Q: What does GGA-PBEsol give for cubic aluminum telluride AlTe [Fm-3m]?
A: The volume of the unit cell (Z = 4) is 193.9 Å³ and the volume per atom is 24.24 Å³.

Task: estimate the r²SCAN result for CsNaVF2Br4 [I-4m2].
Answer: unit cell volume (Z = 2) 528.5 Å³

Q: What does r²SCAN+rVV10 give for monoclinic BiO(HCO3) [C2/m]?
A: The unit-cell volume is 306.6 Å³ and the number of atoms in the cell is 28.

Task: estimate the r²SCAN result for MoTcS2Br2 [Imm2].
Answer: unit-cell volume 506.9 Å³ and number of atoms in the cell 24

Task: estimate the r²SCAN result for Ba2YNbO6 [Fm-3m].
Answer: cell volume (40 atoms) 605.3 Å³

Task: estimate the r²SCAN result for monoclinic gold selenide AuSe [C2/m].
Answer: unit cell volume 200.4 Å³ and number of formula units Z 4

Q: What does GGA-PBEsol give for orthorhombic Nb-Ru-Mo compound NbRuMo4 [Cmm2]?
A: The volume of the conventional unit cell is 184.4 Å³ and the number of atoms in the cell is 12.

Task: estimate the SevenNet-l3i5 (machine-learned potential) result for L10 NiZn.
Answer: volume of the unit cell 24.15 Å³ and number of atoms in the cell 2